DFT results

AlGa (space group P6̄m2) by r2SCAN (remark: doubtful) => mean Fermi velocity 15.89 10⁵ m/s